Computed values

Formula & Space group & System & Functional & Remark & Result \\
\hline
monoclinic Mg$_{3}$VO$_{4}$ & #13 & - & r²SCAN+U & without scattering by spins & r2SCAN+U phonon thermal conductivity in the a direction at 300 K from Boltzmann transport theory 25.04 W m⁻¹ K⁻¹; r2SCAN+U phonon thermal conductivity in the b direction at 300 K from the Boltzmann transport equation 19.63 W m⁻¹ K⁻¹; lattice thermal conductivity along the c axis at 300 K (BTE, r2SCAN+U) 25.76 W m⁻¹ K⁻¹; r2SCAN+U Boltzmann-transport lattice thermal conductivity κ$_{l}$ along the highest-κ direction at 300 K 26.28 W m⁻¹ K⁻¹; average κ$_{L}$ at 300 K without isotope scattering (r2SCAN+U, phonon BTE) 24.23 W m⁻¹ K⁻¹ \\
triclinic C$_{4}$H$_{13}$N$_{3}$NiO$_{6}$V$_{2}$ & #2 & - & r²SCAN+rVV10 & - & net magnetisation M of the isolated layer 2 μB per formula unit; layer thickness between outermost atomic planes 10.07 Å; bulk interlayer spacing 9.50 Å; minimum interatomic separation between neighbouring layers 2.03 Å \\
rhombohedral CaSn(BO$_{3}$)$_{2}$ & #148 & - & r²SCAN & - & occupation n_5s per Sn atom 0.6; centroid of the occupied Sn 5s PDOS (E$_{VBM}$ = 0) -7.08 eV; occupation n_5p per Sn atom 0.9; centroid of the occupied Sn 5p PDOS (E$_{VBM}$ = 0) -4.60 eV; occupation n_2p per B atom 1.0; centroid of the occupied B 2p PDOS (E$_{VBM}$ = 0) -4.17 eV \\
orthorhombic Sc$_{6}$PdIn$_{5}$ & #65 & - & r²SCAN & - & max. atomic-sphere spin moment m$_{s}$ 0.26 Bohr magnetons \\
rhombohedral Y$_{2}$SnC & #166 & neutral H interstitial (H$_{i}$), 28-atom cell & r²SCAN & - & D(E) averaged from about 0.4 eV below to about 0.4 eV above E$_{F}$ 0.293 states/eV per atom \\
half-Heusler YbPtSb(100) surface & - & - & r²SCAN+rVV10 & - & vacuum work function 4.2 eV \\
Sn on the shared Ge/Si sublattice at the interface of NiSi$_{0.5}$Ge$_{0.5}$(010) with Si$_{0.5}$Ge$_{0.5}$(001) & - & 1.62×10¹⁴ per cm² & r²SCAN & an idealized interface; this method failed its lab check & energy at the Ge site in bulk Si$_{0.5}$Ge$_{0.5}$ relative to the main interface site 0.38 eV; energy at the Si site in bulk Si$_{0.5}$Ge$_{0.5}$ relative to the main interface site 0.37 eV; E(Si site, 7th Si$_{0.5}$Ge$_{0.5}$ atomic layer) − E(main interface site) 0.37 eV; energy on the Ge site in the third Si$_{0.5}$Ge$_{0.5}$ atomic layer relative to the main interface site 0.30 eV; E(Ge site, 2nd Si$_{0.5}$Ge$_{0.5}$ atomic layer) − E(main interface site) 0.22 eV; E(Si site, 1st atomic layer of Si$_{0.5}$Ge$_{0.5}$) − E(main interface site) 0.17 eV \\
trigonal caesium nitrite & #152 & Ca on the Cs site (Ca$_{Cs}$), in equilibrium with the phases into which the crystal would decompose & r²SCAN with HSE06 band edges & - & formation energy with the Fermi level at midgap 2.42 eV \\
monoclinic calcium monoaluminate & #11 & H interstitial (H$_{i}$) & r²SCAN with HSE06 band edges & - & E(+1/−1) - E$_{VBM}$ 3.91 eV; E$_{CBM}$ - E(+1/−1) 2.97 eV \\
LiPbVO5 & C2/c & - & r²SCAN shifted to the HSE06 gap & - & RI (589 nm, ⊥ bc plane) 2.06; refractive index at 589 nm for light polarized along b 2.12; n$_{c}$(589 nm) 2.15 \\
triclinic C$_{12}$H$_{12}$Cl$_{4}$N$_{10}$Zn & #2 & - & r²SCAN+rVV10 & - & convex hull distance ΔE$_{hull}$ 266 meV/atom; E$_{coh}$ 4.64 eV/atom; calculated density 1.80 g cm⁻³ \\
monoclinic Ag$_{3}$PS$_{3}$ & #14 & - & r²SCAN & - & avg. Bader charge (Ag) 0.39 e; avg. Bader charge (P) 0.89 e; avg. Bader charge (S) -0.69 e \\
monoclinic Ba$_{6}$RhF & #12 & - & r²SCAN+rVV10 & - & calculated band gap 0.0 eV \\
tetragonal SrAuZnGa$_{2}$ & #119 & - & PBEsol & - & lowest Γ-point phonon frequency excluding acoustic modes (imaginary reported as negative) 34.38 cm⁻¹ \\
monoclinic Rb$_{2}$Ag$_{4}$S$_{3}$ & #12 & Rb vacancy defect (Vac$_{Rb}$), site 4i at 0.17 0 0.34, in the growth that favours it most & r²SCAN with HSE06 band edges & - & formation energy with the Fermi level at midgap 0.50 eV \\
monoclinic Sc$_{6}$GeAs$_{3}$S$_{2}$ & #12 & - & r²SCAN & - & mean atomic volume 20 Å^3/atom \\